Computed values

At the r2SCAN meta-GGA level, Lu3Ni2Ir4B3 in C2, #5 shows a spin polarisation of the current, negative for the minority spin of 0.0 %, a lowest plasma frequency of any direction of 1.79 eV, a highest plasma frequency of any direction of 2.70 eV, a resistivity times mean free path of 28.1 10⁻¹⁶ Ω m², a resistivity times mean free path, along the best axis of 19.1 10⁻¹⁶ Ω m² and a resistivity times mean free path, along the worst axis of 39.3 10⁻¹⁶ Ω m². At the HSE06 hybrid DFT level, BeAlB in F-43m, #216 shows a computed least direct gap of 2.94 eV. According to r2SCAN meta-GGA, Fe3ZnGe2 in P6/mmm, #191 has a volume of 15 Å³ per atom. At the r²SCAN+U level, Cs4Mn3Br12 in Cmmm, #65 shows a density of 4.33 g/cm³ and an energy above competing phases of 35 meV/atom.